Computed values

When RbCN (Pmmn) is calculated with DFT-HSE06, the volume is 26.9 Å³/atom.

We ran DFT-r2SCAN on CuCeTeS (P21/c, #14) and found that its field gradient Vzz (Cu) is -1.74 ×10²¹ V/m², its field gradient's asymmetry (Cu) is 0.37, its quadrupole coupling size (Cu) is 9.28 MHz, its highest NQR line (Cu) is 4.75 MHz, its field gradient Vzz (Te) is 22.0 ×10²¹ V/m² and its field gradient's asymmetry (Te) is 0.58.

We ran DFT-r2SCAN on Zn2NiLa (Cmcm, #63) and found that its wavelength (dip in reflectance) is 700 nm and its reflectance (dip in reflectance) is 53 %.

When MnLa2CaO6 (R-3, #148) is calculated with DD-RSH-CAM, the calculated band gap is 5.01 eV.

When a film of BeO(0001)B [P63mc] on Al2O3(01-12) [R-3c], lattice match 2 is calculated with r²SCAN+rVV10, the work of separation is 1.72 J/m², the shortest distance across is 1.53 Å and the interface dipole is -1.00 eV.

We ran r²SCAN+SOC on the (100) surface of Ta2WB2 (P4/mbm) (15.2 Å film) and found that its density of states within about 0.2 eV of the Fermi level is 0.345 states/eV per atom.

When Bi2Sr3BaO (I4mm, #107) is calculated with r²SCAN+rVV10, the electron mass (in the ab plane) is 0.17 m_e and the electron mass (along c) is 1.0 m_e.

We ran DFT (LDA) on MgSc2Ga (P4/mmm) and found that its density of states within about 0.2 eV of the Fermi level is 0.827 states/eV per atom and its mean Fermi velocity is 2.842 10⁵ m/s.

We ran DFT-r2SCAN on CdThAsN (R-3m, #166) and found that its nearest neighbours (Th–N) is 2.30 Å and its nearest neighbours (Cd–As) is 2.62 Å.

We ran DFT-r2SCAN on BaNi4P2 (R-3m) and found that its width of hyperbolic range is 0.00 eV and its mean interband ε2 from 800 to 2500 nm is 20.

When Sr2CaGa2Ge2 (Immm) is calculated with DFT-r2SCAN, the electrons per atom (filled shells, Ga 4s) is 1.1, the band centre from the Fermi level (filled shells, Ga 4s) is -7.09 eV, the electrons per atom (filled shells, Ga 4p) is 2.6, the band centre from the Fermi level (filled shells, Ga 4p) is -3.07 eV, the electrons per atom (filled shells, Ge 4s) is 1.5 and the band centre from the Fermi level (filled shells, Ge 4s) is -8.50 eV.

When In2SrSe2S2 (Cccm, #66) is calculated with r²SCAN+rVV10, the field gradient Vzz (Sr) is 2.25 ×10²¹ V/m², the field gradient's asymmetry (Sr) is 0.50, the quadrupole coupling size (Sr) is 16.6 MHz, the highest NQR line (Sr) is 2.71 MHz, the field gradient Vzz (In) is -9.10 ×10²¹ V/m² and the field gradient's asymmetry (In) is 0.45.